HSE predicts that SnSi4 in No. 63 (temperature: 300) has an isotropic average of κl at 300 K in the absence of isotopic disorder (HSE06 Boltzmann transport calculation) of 25.58 W m-1 K-1, a HSE06-BTE ratio of four-phonon to total scattering for heat-conducting modes at T = 300 K of 6.7 % and a κ-weighted median phonon MFP (HSE06, BTE, 300 K) of 152.8 nm.